KYbSe2 (space group P63/mmc, no. 194) was studied in GGA-PBEsol, where its unit cell volume equals 217.8 Å³ and its number of atoms in the cell equals 8. W2Mn (space group I4/mmm) was studied in r2SCAN meta-GGA, where its unit cell volume (6 atoms) equals 89.52 Å³ and its volume per atom equals 14.92 Å³. Within PET-OMat-S (machine-learned potential), PbHfNSb (space group P3m1, no. 156) is found to have a unit cell volume (Z = 1) of 96.32 Å³. Within GGA-PBEsol, AuNiPdIn (space group P3m1, no. 156) is found to have a unit cell volume of 63.32 Å³ and a number of atoms in the cell of 4. Ti3Pt2PdZn2Al (space group Amm2, no. 38) was studied in HSE06 hybrid DFT, where its unit cell volume equals 269.6 Å³ and its number of atoms in the cell equals 18. V3Ni12Zn (space group P4/mmm, no. 123) was studied in r2SCAN meta-GGA, where its unit cell volume (Z = 1) equals 174.6 Å³. Gd3Pd5 (space group Cmcm, no. 63) was studied in GGA-PBEsol, where its unit cell volume equals 620.8 Å³ and its number of formula units Z equals 4. Pb13TcS14 (space group R-3, no. 148) was studied in r2SCAN+rVV10, where its unit cell volume (hexagonal axes, 84 atoms) equals 2145 Å³. Within r2SCAN meta-GGA, Li6Ce2UN6 (space group P-31m, no. 162) is found to have a unit cell volume of 180.6 Å³, a number of formula units Z of 1 and a volume per atom of 12.04 Å³. Sn2AsSe (space group R-3m) was studied in GGA-PBEsol, where its unit cell volume (hexagonal axes) equals 295.0 Å³ and its number of atoms in the cell equals 12. Sc2SnTe4 (space group Cmmm, no. 65) was studied in PET-OMat-S (machine-learned potential), where its unit cell volume (14 atoms) equals 420.0 Å³. BeWO4 (space group I41/amd) was studied in r2SCAN meta-GGA, where its unit cell volume equals 215.5 Å³ and its number of atoms in the cell equals 24. Cs2ZnSnTe4 (space group I-42m) was studied in GGA-PBEsol, where its unit cell volume (16 atoms) equals 587.0 Å³ and its volume per atom equals 36.69 Å³. Sr2CrO3H (space group Immm, no. 71) was studied in HSE06 hybrid DFT (remark: not the ground state), where its unit cell volume equals 178.3 Å³ and its number of atoms in the cell equals 14. Sr2CuZn2 (space group Cmcm) was studied in r2SCAN+rVV10, where its unit cell volume equals 524.4 Å³ and its number of atoms in the cell equals 20. Sr2Pd3CuGe4 (space group P-4m2, no. 115) was studied in r2SCAN meta-GGA, where its unit cell volume (Z = 1) equals 195.3 Å³.